First-principles data

compound & space group & case & functional & result \\
\hline
K$_{5}$H$_{4}$F & R$\bar{3}$m & +3.6% shear strain between [0001] and [11-20] & HSE06 & softest optical mode frequency at q = 0 (negative if unstable) 47.72 cm-1 \\
Na$_{3}$SbO$_{3}$ & I$\bar{4}$3m & - & r2SCAN & modulus of the antimony nuclear quadrupole coupling e²Qq/h 371 MHz; maximum antimony nuclear quadrupole resonance (NQR) frequency 111 MHz; EFG tensor eigenvalue V$_{zz}$ for O 7.47 ×10²¹ V/m²; asymmetry parameter η of the O EFG tensor 0.04; modulus of the oxygen nuclear quadrupole coupling e²Qq/h 4.63 MHz; maximum oxygen nuclear quadrupole resonance (NQR) frequency 1.39 MHz \\
ordered Al$_{0.5}$In$_{0.5}$N & P$\bar{4}$m2 & +1% uniaxial strain along [100] & PBEsol & cell volume per atom 12.8 A^3/atom \\
wurtzite BAs & P6$_{3}$mc & - & PET-OMat-S (machine-learned potential) & enthalpy of formation 0.00 eV atom⁻¹ \\
ScMgAu$_{2}$Si$_{2}$ (10$\bar{1}$1) surface & P$\bar{6}$m2 & outermost layer Au, subsurface Si & r2SCAN & workfunction 4.04 eV \\
Ni$_{2}$Pt$_{3}$Ag & P$\bar{3}$m1 & - & r2SCAN & Ni 3d electron count per atom (filled states) 8.7; centroid of the occupied Ni 3d PDOS (E$_{F}$ = 0) -2.31 eV; Pt 5d electron count per atom (filled states) 9.0; centroid of the occupied Pt 5d PDOS (E$_{F}$ = 0) -3.59 eV; Ag 4d electron count per atom (filled states) 9.8; centroid of the occupied Ag 4d PDOS (E$_{F}$ = 0) -4.83 eV \\
Pt$_{3}$SeS$_{5}$ & P3m1 & - & r2SCAN+D3(BJ) & softest optical mode frequency at q = 0 (negative if unstable) 27.81 cm-1 \\
C$_{6}$H$_{12}$MnN$_{8}$O$_{2}$ & C2/c & - & r2SCAN+rVV10 & E$_{hull}$ 247 meV atom⁻¹; cohesive energy 4.40 eV atom⁻¹; density 1.72 g cm⁻³ \\
LiPaPd$_{2}$As$_{2}$ & P$\bar{3}$m1 & - & r2SCAN & modulus of the arsenic nuclear quadrupole coupling e²Qq/h 34.7 MHz; maximum arsenic nuclear quadrupole resonance (NQR) frequency 17.4 MHz \\
FeNiP & P4/nmm & - & r2SCAN & Fe 3d partial density of states at the Fermi level per eV per Fe atom 0.54; Ni 3d partial density of states at the Fermi level per eV per Ni atom 0.37; P 3p partial density of states at the Fermi level per eV per P atom 0.18 \\
H$_{8}$CdC$_{4}$N$_{6}$S$_{4}$ & P$\bar{1}$ & neutral point defect V$_{C}$ (2-fold site), 46-atom cell, from the pure elements & PET-OMat-S+D3(BJ) (machine-learned potential) & ΔE$_{f}$ 1.78 eV \\
Rb$_{3}$Mg$_{2}$SnCl$_{9}$ & P$\bar{3}$m1 & - & r2SCAN+rVV10 & NN Mg–Cl separation 2.47 Å; NN Sn–Cl separation 2.75 Å; NN Rb–Cl separation 3.59 Å \\